1. triclinic GeV2O6 (space group P-1, #2): r2SCAN+U shifted to the HSE06 gap calculated onset energy in excess of the band gap Eg 0.67 eV, energy at which direct absorption first reaches 10 per micrometre 2.80 eV, absorption coefficient at 589 nm from direct transitions 0.00 per μm, ideal solar cell efficiency η (thickness L = 0.5 μm, direct absorption) 8.5 %
2. monoclinic Rb3Pb2USe6 (space group C2/m, #12): r2SCAN+rVV10 shifted to the HSE06 gap calculated onset energy in excess of the band gap Eg 0.23 eV, energy at which direct absorption first reaches 10 per micrometre 2.65 eV, absorption coefficient at 589 nm from direct transitions 0.73 per μm, ideal solar cell efficiency η (thickness L = 0.5 μm, direct absorption) 17.6 %
3. orthorhombic ScVCo2Sb2 (space group Pmn21, #31): r2SCAN shifted to the HSE06 gap calculated onset energy in excess of the band gap Eg 0.36 eV, energy at which direct absorption first reaches 10 per micrometre 1.65 eV, absorption coefficient at 589 nm from direct transitions 47 per μm, ideal solar cell efficiency η (thickness L = 0.5 μm, direct absorption) 22.7 %
4. rhombohedral Sr2AgN (space group R-3m, #166): r2SCAN+rVV10 shifted to the HSE06 gap calculated onset energy in excess of the band gap Eg 0.65 eV, energy at which direct absorption first reaches 10 per micrometre 1.12 eV, ideal solar cell efficiency η (thickness L = 0.5 μm, direct absorption) 3.2 %
5. LaAuO (space group P4/nmm): r2SCAN shifted to the HSE06 gap calculated onset energy in excess of the band gap Eg 0.51 eV, energy at which direct absorption first reaches 10 per micrometre 0.94 eV, absorption coefficient at 589 nm from direct transitions 34 per μm, ideal solar cell efficiency η (thickness L = 0.5 μm, direct absorption) 6.3 %
6. hexagonal RaCeN2 (space group P63/mmc, #194): r2SCAN shifted to the HSE06 gap calculated onset energy in excess of the band gap Eg 0.27 eV, energy at which direct absorption first reaches 10 per micrometre 2.17 eV, absorption coefficient at 589 nm from direct transitions 6.0 per μm, ideal solar cell efficiency η (thickness L = 0.5 μm, direct absorption) 23.2 %
7. monoclinic Tl2PbThS4 (space group P2/m, #10): r2SCAN+rVV10 shifted to the HSE06 gap calculated onset energy in excess of the band gap Eg 0.45 eV, energy at which direct absorption first reaches 10 per micrometre 3.13 eV, absorption coefficient at 589 nm from direct transitions 0.00 per μm, ideal solar cell efficiency η (thickness L = 0.5 μm, direct absorption) 13.2 %
8. monoclinic CsKZnSn (space group P21/m, #11): r2SCAN shifted to the HSE06 gap calculated onset energy in excess of the band gap Eg 0.90 eV, energy at which direct absorption first reaches 10 per micrometre 1.75 eV, absorption coefficient at 589 nm from direct transitions 33 per μm, ideal solar cell efficiency η (thickness L = 0.5 μm, direct absorption) 7.1 %